DFT (r2SCAN) gives Li1 N2 O2 V3 in P63/mmc, No. 194 a unit-cell volume of 132.3 Å³, a number of atoms in the cell of 16 and a volume per atom of 8.270 Å³.
DFT (LDA) gives O2 Pb1 Zn1 in P4mm, No. 99 a unit-cell volume of 62.06 Å³, a number of atoms in the cell of 4 and a volume per atom of 15.52 Å³.
rVV10 predicts that C2N4O4Te3 in C2/c has a unit-cell volume of 899.3 Å³ and a number of formula units Z of 4.
PBE+D3(BJ) predicts that Mo1 Se4 Ta1 in P-6m2, No. 187 has a unit-cell volume of 123.0 Å³ and a number of atoms in the cell of 6.